## HfTi2Rh3 [P4/mmm]
r2SCAN results
mean Bader atomic volume of hafnium: 14.1 Å3
mean Bader atomic volume of titanium: 9.3 Å3
mean Bader atomic volume of rhodium: 20.1 Å3

## K2PtBr4 [P4/mmm]
r²SCAN+rVV10 results
mean Bader atomic volume of potassium: 21.1 Å3
mean Bader atomic volume of platinum: 25.8 Å3
mean Bader atomic volume of bromine: 36.5 Å3

## InCr2Se4 [Fd-3m]
r2SCAN results
mean Bader atomic volume of indium: 22.7 Å3
mean Bader atomic volume of chromium: 11.4 Å3
mean Bader atomic volume of selenium: 29.4 Å3

## VMnFe6 [Pm-3]
r2SCAN results
mean Bader atomic volume of vanadium: 10.6 Å3
mean Bader atomic volume of manganese: 12.0 Å3
mean Bader atomic volume of iron: 12.5 Å3

## Sr2Pt4Ga3Ge [P-4m2]
r2SCAN results
mean Bader atomic volume of strontium: 17.7 Å3
mean Bader atomic volume of platinum: 25.4 Å3
mean Bader atomic volume of gallium: 14.6 Å3
mean Bader atomic volume of germanium: 17.0 Å3

## YPd2F11 [I4/mcm]
r2SCAN results
mean Bader atomic volume of yttrium: 12.1 Å3
mean Bader atomic volume of palladium: 10.4 Å3
mean Bader atomic volume of fluorine: 13.5 Å3

## beta-MgMoO4 [C2/m]
r2SCAN results
mean Bader atomic volume of magnesium: 4.7 Å3
mean Bader atomic volume of molybdenum: 10.8 Å3
mean Bader atomic volume of oxygen: 16.1 Å3

## Ba3Ca4Au4 [Immm]
r2SCAN results
mean Bader atomic volume of barium: 31.3 Å3
mean Bader atomic volume of calcium: 18.6 Å3
mean Bader atomic volume of gold: 49.0 Å3

## La6Ge2RuS14 [P3]
r2SCAN results
mean Bader atomic volume of lanthanum: 20.8 Å3
mean Bader atomic volume of germanium: 12.1 Å3
mean Bader atomic volume of ruthenium: 15.5 Å3
mean Bader atomic volume of sulfur: 26.9 Å3

## CrMnNi2 [I4/mmm]
r2SCAN results
mean Bader atomic volume of chromium: 10.6 Å3
mean Bader atomic volume of manganese: 11.0 Å3
mean Bader atomic volume of nickel: 12.7 Å3

## FrNb(AsO4)2 [C2/m]
r2SCAN results
mean Bader atomic volume of francium: 42.0 Å3
mean Bader atomic volume of niobium: 8.8 Å3
mean Bader atomic volume of arsenic: 8.2 Å3
mean Bader atomic volume of oxygen: 17.3 Å3

## TbGa2 [P6/mmm]
r2SCAN results
mean Bader atomic volume of terbium: 18.6 Å3
mean Bader atomic volume of gallium: 21.9 Å3

## CaRh2PdC [P4/mmm]
r2SCAN results
mean Bader atomic volume of calcium: 11.6 Å3
mean Bader atomic volume of rhodium: 17.6 Å3
mean Bader atomic volume of palladium: 17.6 Å3
mean Bader atomic volume of carbon: 7.9 Å3

## Na4CePu3S8 [R-3m]
r2SCAN results
mean Bader atomic volume of sodium: 9.6 Å3
mean Bader atomic volume of cerium: 20.0 Å3
mean Bader atomic volume of plutonium: 20.6 Å3
mean Bader atomic volume of sulfur: 33.2 Å3

## Y2Fe3Ir [P6_3/mmc]
r2SCAN results
mean Bader atomic volume of yttrium: 14.9 Å3
mean Bader atomic volume of iron: 16.1 Å3
mean Bader atomic volume of iridium: 25.1 Å3

## banalsite (Na2BaAl4Si4O16) [Iba2]
r2SCAN results
mean Bader atomic volume of sodium: 9.2 Å3
mean Bader atomic volume of barium: 23.5 Å3
mean Bader atomic volume of aluminum: 3.5 Å3
mean Bader atomic volume of silicon: 2.8 Å3
mean Bader atomic volume of oxygen: 18.1 Å3

## YZrW4 [F-43m]
r2SCAN results
mean Bader atomic volume of yttrium: 14.1 Å3
mean Bader atomic volume of zirconium: 15.2 Å3
mean Bader atomic volume of tungsten: 21.4 Å3

## Y2CoO5 [Pnma]
r²SCAN+U results
mean Bader atomic volume of yttrium: 12.4 Å3
mean Bader atomic volume of cobalt: 8.3 Å3
mean Bader atomic volume of oxygen: 14.3 Å3

## YPd2F8 [C2/m]
r2SCAN results
mean Bader atomic volume of yttrium: 12.6 Å3
mean Bader atomic volume of palladium: 14.0 Å3
mean Bader atomic volume of fluorine: 14.9 Å3

## Mg30CoVO32 [P4/mmm]
r²SCAN+U results
mean Bader atomic volume of magnesium: 4.5 Å3
mean Bader atomic volume of cobalt: 8.8 Å3
mean Bader atomic volume of vanadium: 9.3 Å3
mean Bader atomic volume of oxygen: 13.9 Å3

## Hf3Pd2AuAl3 [P-62m]
r2SCAN results
mean Bader atomic volume of hafnium: 14.6 Å3
mean Bader atomic volume of palladium: 27.5 Å3
mean Bader atomic volume of gold: 31.8 Å3
mean Bader atomic volume of aluminum: 9.4 Å3

## La3AgSnS7 [P6_3]
r2SCAN results
mean Bader atomic volume of silver: 18.4 Å3
mean Bader atomic volume of lanthanum: 21.0 Å3
mean Bader atomic volume of tin: 16.6 Å3
mean Bader atomic volume of sulfur: 27.2 Å3

## BaZnIn3 [I-4m2]
r2SCAN results
mean Bader atomic volume of barium: 29.3 Å3
mean Bader atomic volume of zinc: 23.0 Å3
mean Bader atomic volume of indium: 29.3 Å3

## Nb4Pd [C2/m]
r2SCAN results
mean Bader atomic volume of niobium: 16.7 Å3
mean Bader atomic volume of palladium: 19.4 Å3

## ScNb2Pd9 [I4/mmm]
r2SCAN results
mean Bader atomic volume of scandium: 10.1 Å3
mean Bader atomic volume of niobium: 12.8 Å3
mean Bader atomic volume of palladium: 16.7 Å3

## TlMgPuCl6 [P-31c]
r²SCAN+U results
mean Bader atomic volume of thallium: 34.4 Å3
mean Bader atomic volume of magnesium: 5.6 Å3
mean Bader atomic volume of plutonium: 20.8 Å3
mean Bader atomic volume of chlorine: 34.7 Å3

## KHgF3 [Pm-3m]
r2SCAN results
mean Bader atomic volume of potassium: 22.9 Å3
mean Bader atomic volume of mercury: 17.5 Å3
mean Bader atomic volume of fluorine: 17.2 Å3

## RbBiCuBr6 [P1]
r²SCAN+U+rVV10 results
mean Bader atomic volume of rubidium: 29.6 Å3
mean Bader atomic volume of bismuth: 22.3 Å3
mean Bader atomic volume of copper: 12.9 Å3
mean Bader atomic volume of bromine: 39.7 Å3

## Y(SeO3)F [P-1]
r2SCAN results
mean Bader atomic volume of yttrium: 12.3 Å3
mean Bader atomic volume of selenium: 17.5 Å3
mean Bader atomic volume of oxygen: 16.6 Å3
mean Bader atomic volume of fluorine: 17.8 Å3

## TiCo2Pd [P4/mmm]
r2SCAN results
mean Bader atomic volume of titanium: 9.2 Å3
mean Bader atomic volume of cobalt: 12.7 Å3
mean Bader atomic volume of palladium: 16.9 Å3

## SrHAt [P4/nmm]
r²SCAN+rVV10 results
mean Bader atomic volume of strontium: 19.7 Å3
mean Bader atomic volume of hydrogen: 12.3 Å3
mean Bader atomic volume of astatine: 51.3 Å3

## CeOI2 [R3m]
r²SCAN+rVV10 results
mean Bader atomic volume of cerium: 17.5 Å3
mean Bader atomic volume of oxygen: 12.2 Å3
mean Bader atomic volume of iodine: 39.7 Å3